Simulation summary

ilmenite-type LiNbO3 (R-3); PET-OMAD-S (machine-learned potential); mean linear thermal expansion coefficient at 300 K 21.03 10⁻⁶/K; thermal expansion coefficient across the c axis at 300 K 11.29 10⁻⁶/K; thermal expansion coefficient along the c axis at 300 K 40.51 10⁻⁶/K; mean Grüneisen parameter at 300 K 1.663; heat capacity at constant pressure at 300 K 99.00 J/(mol K); entropy at 298.15 K 94.80 J/(mol K) [experiment: LiNbO3 (R3c): linear thermal expansion coefficient = 10 10⁻⁶/K (273 to 673 K, mean linear coefficient), linear thermal expansion coefficient = 15.4 10⁻⁶/K (in the basal plane, crystal y direction, linear term), linear thermal expansion coefficient = 7.5 10⁻⁶/K (along c, 298 K, linear term of quadratic fit about 25 C), heat capacity = 96 J/(mol K) (single crystal, 298 K, near-stoichiometric composition); LiNbO3 (hexagonal, R3c): standard entropy = 85.4 J/(mol K) (298 K)]